Calculated properties

Compound; Symmetry; System; Method; Wavenumber below which vibrational modes carry 50% of the heat current [cm-1]; Wavenumber below which vibrational modes carry 90% of the heat current [cm-1]
AgB₃O₅; Pna2₁; at 300 K; r2SCAN; 179; 566
RhMnSe₂; Pmm2; at 300 K; r²SCAN+rVV10; 34; 75
Bi₂Sr₃Se₆; R-3m; at 300 K; r²SCAN+rVV10; 44; 127
gamma-TeO₂; -; at 300 K; r2SCAN; 38; 185